Compound; Symmetry; Case; Method; Mean screening shift of the O 1s core level [eV]
monoclinic tin tantalum oxide SnTa2O6; C2/c; element: O; r2SCAN; 1.29
La2O2(CO3); Cmcm; element: O; r2SCAN; 2.05
orthorhombic strontium silver oxide Sr2AgO3; Immm; element: O; r2SCAN; 0.36